First-principles data

At the PBEsol level, zinc-blende BeS (F-43m, cubic) shows a unit cell volume (8 atoms) of 113.5 Å³.